{"compound": "Hf3RhO", "space_group": "Cmcm", "method": "r²SCAN", "CIE L*": 76, "colour parameter a*": 1, "CIE b*": 3, "C*_ab": 3}
{"compound": "ordered IrSn0.5Ge0.5", "space_group": "Pmmn, no. 59", "method": "r²SCAN", "Ir 5d orbital occupancy per atom": 8.2, "normalized first moment of the occupied Ir 5d projected density of states about E_F [eV]": -2.98, "Sn 5s orbital occupancy per atom": 1.4, "normalized first moment of the occupied Sn 5s projected density of states about E_F [eV]": -7.99, "Sn 5p orbital occupancy per atom": 2.5, "normalized first moment of the occupied Sn 5p projected density of states about E_F [eV]": -3.90}